## tetragonal ordered Ge₀.₂₅Si₀.₇₅ (space group #115), XPS Ge 3d signal, reference: germanium, in space group 227
r2SCAN meta-GGA results
binding energy from the valence band top: 28.94 eV
binding energy shift: -0.42 eV
initial state part of the shift: -0.58 eV
screening part of the shift: 0.15 eV

## ZrSi (010) on top of CuRhO₂ (011̄2)
r²SCAN+rVV10 with HSE06 band edges results
remark: this method failed a lab check: a barrier's change between two metals on one substrate
electron barrier: 1.18 eV
hole barrier: 1.11 eV

## Ta4MoAs4 (space group I4/m)
r2SCAN meta-GGA results
elastic constant (C16): 12.9 GPa

## ScZrAl4 (space group F-43m)
r2SCAN meta-GGA results
phonon energy below which half of the resistivity at 77 K lies: 21 meV

## hexagonal RbLiMoO₄ (space group #173)
HSE06 hybrid DFT results
density: 3.243 g/cm³
mean distance to the nearest neighbour: 1.949 Å
lattice constant a: 5.582 Å
lattice constant c: 9.577 Å
mean distance from the Mo site to its 4 nearest neighbours: 1.755 Å

## tetragonal MgPd₂Al₉ (space group #141)
r2SCAN meta-GGA results
field gradient Vzz (Mg): -0.64 ×10²¹ V/m²
field gradient's asymmetry (Mg): 0.00
quadrupole coupling size (Mg): 3.09 MHz
highest NQR line (Mg): 0.927 MHz
field gradient Vzz (Pd): 0.96 ×10²¹ V/m²
field gradient's asymmetry (Pd): 0.99

## hexagonal HfOsGe (space group #189)
r2SCAN meta-GGA results
reflectance (450 nm): 48 %
reflectance (550 nm): 47 %
reflectance (633 nm): 40 %
reflectance (650 nm): 39 %

## triclinic HgZn₃SSe₃ (space group #1), neutral Seᵢ center, 32 atoms/cell
r2SCAN meta-GGA results
calculated widest gap near the Fermi level: 0.970 eV
calculated gap between filled and empty levels: 0.970 eV

## tetragonal Cs₂Sr₂PBi (space group #99), (100) biaxial strain, ε = +1.5%
r2SCAN meta-GGA results
energy relative to the unstrained cell: 2.305 meV/atom
mean in-plane stress, positive in tension: 0.539 GPa

## monoclinic Na₃Mn₂TiSe₆ (space group #12)
r2SCAN meta-GGA results
magnetisation: 0.40 T
spin polarisation at Fermi level: 100 %

## MgInBr2Cl (space group P4/mmm), +1% uniaxial strain along [110]
r2SCAN meta-GGA results
energy relative to the unstrained cell: 0.340 meV/atom
uniaxial stress, positive in tension: 0.392 GPa

## orthorhombic Fe₃Ni (space group #71)
r2SCAN meta-GGA results
site moments (Ni): 0.97 μB